1. rhombohedral AuInRh2Sc4 [R-3m, #166]: r²SCAN average Bader volume of Sc 11.0 Å³, average Bader volume of Rh 26.6 Å³, average Bader volume of Au 27.2 Å³, average Bader volume of In 25.2 Å³
2. monoclinic Be4C5N10Zn [C2, #5]: r2SCANh static k value 6.5